DFT results

Calculations on the (100) surface of YPtSb (F-43m) (ending in half a plane of Pt over YSb, from the bulk band edges) with hybrid DFT (HSE06) yield a surface EA of 3.1 eV.

Calculations on Br substituting for I (site 2 of 2) in a sheet of Bi2STeI2 (1 in 12) with vdW-DF-cx (remark: doubtful) yield an EA of 4.8 eV.

With DFT (r2SCAN), we obtain for the (010) MgCd₄SeTe₄ surface (Cm) (4.5 Å slab) a surface EA of 3.3 eV.

Calculations on the (101) α-BaZn₂As₂ surface (outermost layer As, subsurface Zn, from the bulk band edges) with DFT (r2SCAN) yield a surface EA of 3.6 eV.

Calculations on the (11-20) SnGe₇Te₈ surface (R3m) (outermost layer Ge₄Te₄, subsurface SnGe₃Te₄, from the bulk band edges) with hybrid DFT (HSE06) yield a surface EA of 4.0 eV.

Calculations on the (101) SrAgSeF surface (P4/nmm) (outermost layer Sr, subsurface AgF, from the bulk band edges) with hybrid DFT (HSE06) yield a surface EA of 1.7 eV.

With hybrid DFT (HSE06), we obtain for the (010) CuNi₂(PO₄)₂ surface (P2₁/c) (outermost layer O (out of PO₂), subsurface PO (out of PO₂), Ni, O, O, Cu, O, O, Ni and PO₂, from the bulk band edges) a surface EA of 6.8 eV.

Calculations on the (11-1) Cd₂Zn₂TeSe₃ surface (C2) (outermost layer Se, subsurface CdZn, from the bulk band edges) with r2SCAN+rVV10 yield a surface EA of 4.5 eV.